Calculated properties

1. orthorhombic In2O5Ra2 (space group Ima2), native O interstitial (O_i): r2SCAN with HSE06 band edges (remark: further charges may be stable) number of unpaired electrons per defect of charge -1 1, number of unpaired electrons per defect of charge -2 0.00
2. orthorhombic OSiSr3 (space group Pnma), N atom occupying a Si lattice site (N_Si): r2SCAN+rVV10 with HSE06 band edges number of unpaired electrons per defect of charge +1 0.00, number of unpaired electrons per defect of charge 0 1
3. orthorhombic Al2Se4Sr (space group Cccm), F atom occupying a Se lattice site (F_Se), Wyckoff position 8l (0.24, 0.92, 0): r2SCAN+rVV10 with HSE06 band edges number of unpaired electrons per defect of charge +1 0.00, number of unpaired electrons per defect of charge 0 1, number of unpaired electrons per defect of charge -1 0.00
4. triclinic niobium trisulfide, O atom occupying a S lattice site (O_S), lattice site 2i, frac. coords [0.38, 0.38, 0.19]: r2SCAN+rVV10 with HSE06 band edges number of unpaired electrons per defect of charge +2 0.00, number of unpaired electrons per defect of charge +1 1, number of unpaired electrons per defect of charge 0 0.00, number of unpaired electrons per defect of charge -1 1
5. cubic barium aluminum niobate (space group Fm-3m), vacant O site (Va_O): r2SCAN with HSE06 band edges number of unpaired electrons per defect of charge +2 0.00, number of unpaired electrons per defect of charge +1 1, number of unpaired electrons per defect of charge 0 2, number of unpaired electrons per defect of charge -1 1
6. orthorhombic molybdenum trioxide (space group Pna21), Ta atom occupying a Mo lattice site (Ta_Mo): r2SCAN with HSE06 band edges number of unpaired electrons per defect of charge +2 1, number of unpaired electrons per defect of charge +1 0.00, number of unpaired electrons per defect of charge -1 0.00
7. θ-Al2O3 (space group C2/m), Al vacancy, site 4i at 0.09 0 0.3: r2SCAN with HSE06 band edges number of unpaired electrons per defect of charge -2 1, number of unpaired electrons per defect of charge -3 0.00
8. orthorhombic AsMg2N3 (space group Cmc21), antisite As on the N sublattice (As_N), Wyckoff position 8b at (0.15, 0.19, 0.41): r2SCAN with HSE06 band edges (remark: further charges may be stable) number of unpaired electrons per defect of charge +4 0.00, number of unpaired electrons per defect of charge +3 1, number of unpaired electrons per defect of charge +1 1, number of unpaired electrons per defect of charge 0 0.00, number of unpaired electrons per defect of charge -2 0.00